Pt5ZnP (space group P4/mmm, No. 123) by G₀W₀@r2SCAN -> lifetime of electrons at 2 eV by G0W0 11.6 fs, inelastic mean free path of electrons at 2 eV by G0W0 8.4 nm, inelastic mean free path of electrons at 5 eV by G0W0 2.5 nm, lifetime of holes at 2 eV by G0W0 5.3 fs, inelastic mean free path of holes at 2 eV by G0W0 1.45 nm